DFT results

According to r2SCAN+rVV10, CsTlF2 [#14] has a formation energy of -2.37 eV/atom.
According to DFT-PBE, CoB3P5 [#51] (ISPIN = 1) has a formation energy of -0.40 eV/atom.
At the DFT-r2SCAN level, ZnIn2Te2Se2 [#5] shows a formation energy of -0.61 eV/atom.
According to DFT-r2SCAN, Li2SiN2 [#137] has a formation energy of -0.89 eV/atom.
According to DFT-r2SCAN, RbTlTeO3 [Pmn21] has a formation energy of -1.24 eV/atom.
According to DFT-HSE06, CdSiAs2 [P-42c] has a formation energy of -0.13 eV/atom. In the lab, CdSiAs2 (I-42d) shows a formation enthalpy of -74.5 kJ/mol.
According to rev-vdW-DF2, SrN [C2/m] has a formation energy of -0.68 eV/atom.
According to PET-MAD-S 1.6 (machine-learned potential), FeSi-type osmium monosilicide [#198] has a formation energy of -0.36 eV/atom. In the lab, OsSi (P213) shows a formation enthalpy of -65.2 kJ/mol (298 K).
According to DFT-PBEsol, tetragonal diplatinum silicide has a formation energy of -0.75 eV/atom. As measured, it has a formation enthalpy of -213.4 kJ/mol.
At the r2SCAN+rVV10 level, BaBiO2I [#63] shows a formation energy of -2.07 eV/atom.
At the DFT-r2SCAN level, W3NiP4 [#160] shows a formation energy of -0.33 eV/atom.
According to r2SCAN+rVV10, Hf2NS2 [#166] has a formation energy of -1.79 eV/atom.
At the DFT-r2SCAN level, ZrRuGe [Ima2] shows a formation energy of -0.85 eV/atom.
At the DFT-r2SCAN level, Na2V3O6F5 [#9] shows a formation energy of -2.74 eV/atom.
According to revPBE+D3, Cu3AlIn2O6 [C2/m] (remark: doubtful: it includes the strain energy of another functional's geometry) has a formation energy of -1.35 eV/atom.
At the DFT-r2SCAN level, PaPtP [#9] shows a formation energy of -1.23 eV/atom.
According to DFT-HSE06, Y2Mg7S10 [#2] has a formation energy of -1.75 eV/atom.
At the DFT-r2SCAN level, C15 EuAl2 shows a formation energy of -0.44 eV/atom.
At the r2SCAN+rVV10 level, K2PdI4 (potassium tetraiodopalladate) [#123] shows a formation energy of -1.05 eV/atom.
At the DFT-r2SCAN level, NaDyPb2 [I4/mmm] shows a formation energy of -0.42 eV/atom.
At the DFT-r2SCAN level, Tl2AuNbO4 [#38] shows a formation energy of -1.60 eV/atom.
At the r2SCAN+rVV10 level, Mg5CdP2N2 [#123] shows a formation energy of -0.69 eV/atom.
At the r2SCAN+rVV10 level, K2CaMgBi2 [#26] shows a formation energy of -0.72 eV/atom.
At the r2SCAN+rVV10 level, Zr2CTe2 [P-3m1] shows a formation energy of -0.92 eV/atom.